Formula, Symmetry, Theory, Remark, Result
ThAl2Ge2, P-3m1, DFT-r2SCAN, -, unit cell volume (5 atoms) 108.9 Å³
Co2NiCu3, P-3m1, DFT-PBE, -, volume of the conventional unit cell 68.45 Å³; number of atoms in the cell 6; volume per atom 11.41 Å³
Y4FeAs4O, R-3m, r2SCAN+rVV10, -, "unit cell volume (hexagonal axes, 60 atoms) 1273 Å³"
CuGaGe2P4, Pmm2, r2SCAN+rVV10, -, unit cell volume (Z = 1) 154.1 Å³
Mn2CoNiGe2, P2_1/m, DFT-r2SCAN, -, unit-cell volume 159.5 Å³; number of formula units Z 2
Na2Hf2O5, C2/m, MACE-MPA-0 (machine-learned potential), -, unit cell volume 300.6 Å³; number of formula units Z 2
CsLiSn2, P6_3/mmc, r2SCAN+rVV10, -, unit-cell volume 1190 Å³; number of formula units Z 8
Y3TcRu2, P-3m1, DFT-r2SCAN, -, conventional cell volume (Z = 1) 118.7 Å³
Ba2Sc2Cu7, P-3m1, DFT-r2SCAN, -, unit cell volume 275.3 Å³; number of formula units Z 1
Zr3NiP2, Pnma, DFT-r2SCAN, -, unit cell volume 402.5 Å³; number of formula units Z 4; volume per atom 16.77 Å³
BaMg2S3, Immm, BLYP, -, volume of the unit cell 297.9 Å³; number of formula units Z 2; volume per atom 24.82 Å³
VW2NbC4, Cmmm, DFT-PBEsol, -, unit cell volume 161.0 Å³; number of formula units Z 2
Ti4AlGe7, I-4m2, DFT-r2SCAN, -, cell volume 381.8 Å³; number of atoms in the cell 24
BaRhCu2, R-3m, DFT-PBEsol, -, unit cell volume (hexagonal axes) 251.2 Å³; number of atoms in the cell 12
NaAgMg2Br6, C2/c, r2SCAN+rVV10, -, unit cell volume (40 atoms) 1165 Å³
LaAgTc2O6, Pmma, DFT-r2SCAN, -, unit cell volume (Z = 2) 242.6 Å³; volume per atom 12.13 Å³
Zr3V3C5N, P4/mmm, DFT-HSE06, doubtful, volume of the conventional unit cell (Z = 1) 132.5 Å³
LiTmTe2, I-42d, r2SCAN+rVV10, -, unit-cell volume 569.8 Å³; number of formula units Z 4
Cd7In2Te10, C2, HSE06+D3, -, cell volume V (38 atoms) 1273 Å³; volume per atom 33.51 Å³
FeCoNi3Pt3, C2/m, DFT-PBEsol, -, cell volume V 199.9 Å³; number of formula units Z 2
Ta4WAl3B, P-31m, DFT-PBE, -, unit cell volume (18 atoms) 278.5 Å³
ZrSi2 (zirconium disilicide), P6/mmm, r2SCAN+rVV10, -, unit cell volume 49.40 Å³; number of atoms in the cell 3
NaBaSn, Pnma, r2SCAN+rVV10, -, unit cell volume 433.0 Å³; number of formula units Z 4; volume per atom 36.08 Å³
ReNiB2, Amm2, DFT-r2SCAN, -, cell volume V 72.35 Å³; number of formula units Z 2
Pb3Zn3(TeO6)(PO4)2, P321, DFT-r2SCAN, -, cell volume 317.6 Å³; number of atoms in the cell 23
BaU2S5, P2_1/c, DFT-r2SCAN, -, unit cell volume (32 atoms) 767.7 Å³
SrAlGeH, P3m1, DFT-PBEsol, -, volume of the unit cell 74.89 Å³; number of atoms in the cell 4
Hg6S3Se2Te, P3m1, MACE-MPA-0 (machine-learned potential), -, conventional cell volume (12 atoms) 360.6 Å³; volume per atom 30.05 Å³
Cu(HSeO3)2 (copper(II) hydrogen selenite), P2_1/c, r2SCAN+U, -, unit cell volume (Z = 2) 275.4 Å³
Ga2AsSb, P4/nmm, AM05, -, unit cell volume (8 atoms) 170.3 Å³
B19 TiPt, Pmma, EAM (force field), -, volume of the unit cell (4 atoms) 64.88 Å³
InAlN2, P4/mmm, MACE-MPA-0 (machine-learned potential), -, unit cell volume 43.82 Å³; number of formula units Z 1